Computed values

Q: What does GFN1-xTB (tight binding) give for CoSi (F-43m)?
A: The conventional cell volume is 139.3 Å³ and the number of atoms in the cell is 8.

Q: What does r2SCAN+rVV10 give for tetragonal Cs2CrF5 (P4/mmm, no. 123)?
A: The volume of the unit cell is 167.3 Å³ and the number of formula units Z is 1.

Q: What does HSE06 hybrid DFT give for tetragonal Ru2Ni4Al3Ge3 (I4/mmm, no. 139)?
A: The cell volume V is 295.9 Å³ and the number of atoms in the cell is 24.

Task: estimate the GGA-PBE result for trigonal Co2RuSi6 (P-3m1, no. 164).
Answer: volume of the unit cell (9 atoms) 122.2 Å³ and volume per atom 13.57 Å³

Task: estimate the LAK result for InAl4As4Sb (I-4m2).
Answer: unit-cell volume 522.1 Å³ and number of atoms in the cell 20

Q: What does r2SCAN meta-GGA give for orthorhombic Pd3Se (Cmcm, no. 63)?
A: The unit cell volume (16 atoms) is 266.6 Å³.

Q: What does LAK give for beta-cobalt aluminide?
A: The unit cell volume is 23.09 Å³, the number of formula units Z is 1 and the volume per atom is 11.54 Å³.

Task: estimate the DFT-LDA result for fluorite-type Al2Cu (Fm-3m, no. 225).
Answer: cell volume V (12 atoms) 182.1 Å³